Computed values

Compound; Space group; Method; Remark; Result
BaAgP3O9; P212121; r2SCAN; signs depend on the cell's orientation; second harmonic generation (SHG) coefficient d14 0.11 pm/V
defect chalcopyrite HgGa₂S₄; -; r2SCAN; signs depend on the cell's orientation; "second harmonic generation (SHG) coefficient d14 25.6 pm/V; second harmonic generation (SHG) coefficient d31 -5.08 pm/V"
HfNiSn half-Heusler; -; r2SCAN; signs depend on the cell's orientation; second harmonic generation (SHG) coefficient d14 -138 pm/V
Y3CuGeS7; P63; r2SCAN; signs depend on the cell's orientation; "second harmonic generation (SHG) coefficient d33 -3.56 pm/V; second harmonic generation (SHG) coefficient d31 -3.23 pm/V"
NbFeSb; F-43m; r2SCAN; signs depend on the cell's orientation; second harmonic generation (SHG) coefficient d14 125 pm/V
Ba8In8O19; Cm; r2SCAN; signs depend on the cell's orientation; "second harmonic generation (SHG) coefficient d31 1.81 pm/V; second harmonic generation (SHG) coefficient d32 -1.26 pm/V; second harmonic generation (SHG) coefficient d33 1.14 pm/V; second harmonic generation (SHG) coefficient d12 -0.73 pm/V; second harmonic generation (SHG) coefficient d13 0.47 pm/V; second harmonic generation (SHG) coefficient d11 -0.38 pm/V"
MgCdGe2As4; I-4; r2SCAN; signs depend on the cell's orientation; "second harmonic generation (SHG) coefficient d14 181 pm/V; second harmonic generation (SHG) coefficient d31 -3.77 pm/V"
Zn2TeSe; I-42d; r2SCAN; signs depend on the cell's orientation; second harmonic generation (SHG) coefficient d14 -35.4 pm/V
Cu₃TaTeSe₃; R3m, #160; r2SCAN; signs depend on the cell's orientation; "second harmonic generation (SHG) coefficient d33 19.0 pm/V; second harmonic generation (SHG) coefficient d31 -10.7 pm/V; second harmonic generation (SHG) coefficient d22 -3.27 pm/V"
KSr(BH₄)₃; Pna2₁, #33; r2SCAN; signs depend on the cell's orientation; "second harmonic generation (SHG) coefficient d31 -0.07 pm/V; second harmonic generation (SHG) coefficient d33 0.04 pm/V; second harmonic generation (SHG) coefficient d32 0.01 pm/V"
MgInAlF₆; P312, #149; r2SCAN; signs depend on the cell's orientation; second harmonic generation (SHG) coefficient d22 0.39 pm/V
MgZrWO₆; P4₂nm, #102; r2SCAN; signs depend on the cell's orientation; "second harmonic generation (SHG) coefficient d33 6.54 pm/V; second harmonic generation (SHG) coefficient d31 -0.90 pm/V"
SnP₂Se₆; R3, #146; r2SCAN; signs depend on the cell's orientation; "second harmonic generation (SHG) coefficient d22 51.1 pm/V; second harmonic generation (SHG) coefficient d33 -37.8 pm/V; second harmonic generation (SHG) coefficient d11 6.15 pm/V; second harmonic generation (SHG) coefficient d31 1.95 pm/V"
BaAgRhF₆; P312, #149; r2SCAN; signs depend on the cell's orientation; second harmonic generation (SHG) coefficient d22 1.50 pm/V
ordered Sn₀.₂₅Ge₀.₂₅Si₀.₅; I-42d, #122; r2SCAN; signs depend on the cell's orientation; second harmonic generation (SHG) coefficient d14 18.3 pm/V
SrTaAsO6; P312; r2SCAN; signs depend on the cell's orientation; second harmonic generation (SHG) coefficient d22 1.89 pm/V
Cu₂AuPS₄; I-42m, #121; r2SCAN; signs depend on the cell's orientation; second harmonic generation (SHG) coefficient d14 -33.5 pm/V